Formula	Symmetry	Functional	Result
CoPd	#164	DFT (LDA)	cell volume V 73.85 Å³; number of formula units Z 3
Rb2KNaTc2O3(PO4)2	#146	hybrid DFT (HSE06)	unit cell volume (hexagonal axes, Z = 3) 896.6 Å³; volume per atom 15.73 Å³
hexagonal close-packed lutecium	-	DFT (r2SCAN)	conventional cell volume (2 atoms) 57.93 Å³
NbSI2	C2	HSE06+D3	volume of the conventional unit cell (16 atoms) 508.9 Å³
RbCo2P2	#139	r²SCAN+rVV10	volume of the conventional unit cell (Z = 2) 181.6 Å³
Zn5Se4Te	R3m	DFT (r2SCAN)	unit cell volume (hexagonal axes) 716.0 Å³; number of formula units Z 3
zinc blende gallium monoarsenide	-	DFT (r2SCAN)	unit cell volume (Z = 4) 181.9 Å³
ZnGeTeO6	P42nm	DFT (r2SCAN)	cell volume V (18 atoms) 187.4 Å³